Calculated properties

r2SCAN predicts that trigonal caesium oxide (Cs$_2$O) [No. 164] has an electron effective mass of 0.40 m₀.
HSE06 with spin-orbit coupling where it matters gives rhombohedral Pb$_2$TeI$_2$ [No. 166] (carriers: electrons) an electron effective mass of 0.19 m₀.
LDA gives monoclinic Cu$_3$InY$_2$O$_6$ [No. 12] an electron effective mass of 0.76 m₀.
Experimentally, AlAs (zincblende, F-43m) at ambient pressure has an electron mass of 0.35 m_e (300 K). PBEsol gives zincblende aluminum arsenide [No. 216] (under 1.5 GPa) an electron effective mass of 0.30 m₀.
mBJ gives normal spinel magnesium orthostannate [No. 227] an electron effective mass of 0.40 m₀.
PBEsol predicts that cubic Sr$_2$ClF$_3$ [No. 224] has an electron effective mass of 0.50 m₀.
PBEsol predicts that antifluorite potassium selenide has an electron effective mass of 0.32 m₀.
MS2 gives NaCl-type sodium hydride an electron effective mass of 0.48 m₀.